formula  symmetry  theory  result
TaNbO4  I4_1/a, #88  r2SCAN  E_form -2.82 eV atom⁻¹
Ta5W3  P4/mmm  r2SCAN+rVV10  V/N 17.0 A^3/atom